Computed values

compound, symmetry, system, theory, "mean width of the phonons, as a share of their frequency, at 300 K by the Boltzmann equation in a learned potential [%]"
tetragonal silver gold gallium telluride AgAuGa₂Te₄, "I4̄, tetragonal", temperature: 300, "Boltzmann equation in PET-MAD, on a structure that the potential relaxed and DFT didn't", 13.63